First-principles data

| Crystal | Space group | Case | Method | Result |
|---|---|---|---|---|
| Al2Te2Se | Imm2 | - | r2SCAN+rVV10 | formation energy -0.67 eV/atom |
| Ba2HfZrN4 | P4mm | for T = 600 K | r2SCAN | lattice thermal conductivity 2.7 W/(m K); isotopically pure lattice thermal conductivity 2.7 W/(m K); lattice thermal conductivity in 100 nm grains 2.3 W/(m K); lattice thermal diffusivity 1.3 mm²/s; isochoric heat capacity 2.16 MJ/(m³ K); heat capacity weighted anharmonic linewidth percent of frequency 4.2 |
| CdSbP | C2 | for T = 600 K | r2SCAN+rVV10 | lattice thermal conductivity 1.2 W/(m K); isotopically pure lattice thermal conductivity 1.2 W/(m K); lattice thermal conductivity in 100 nm grains 0.90 W/(m K); lattice thermal diffusivity 0.80 mm²/s; isochoric heat capacity 1.55 MJ/(m³ K); heat capacity weighted anharmonic linewidth percent of frequency 5.2 |
| TlReOBr4 | C2/m | - | r2SCAN+rVV10 | field gradient Vzz (Tl) -3.77 ×10²¹ V/m²; field gradient's asymmetry (Tl) 0.98; field gradient Vzz (Re) -37.6 ×10²¹ V/m²; field gradient's asymmetry (Re) 0.13; quadrupole coupling size (Re) 1763 MHz; highest NQR line (Re) 527 MHz |
| Sr2CaAs2 | P-3m1 | - | r2SCAN+rVV10 | shear modulus 17.0 GPa; Young's modulus 44.9 GPa; Poisson ratio 0.32; density 3.96 g/cm³; hydrostatic bulk modulus 40.2 GPa; universal anisotropy index 2.9 |
| TiSnO4 | I-4m2 | - | PBEsol | lowest optical phonon at the zone centre (negative if imaginary) 101.7 cm⁻¹; mean electronic relative permittivity 5.348; long-wavelength refractive index (mean over directions) 2.313; birefringence (extraordinary less ordinary index) -0.073 |
| MgF2(100)/In2Ge2O7(110) junction | - | - | r2SCAN+rVV10 with HSE06 band edges | valence offset (film less substrate) -2.84 eV; conduction offset (film less substrate) 2.91 eV |
| Sc4SeS5 | C2/m | F at the Se position | DD-RSH-CAM | transition level above valence band (+1/0) 1.26 eV; transition level below conduction band (+1/0) 0.02 eV |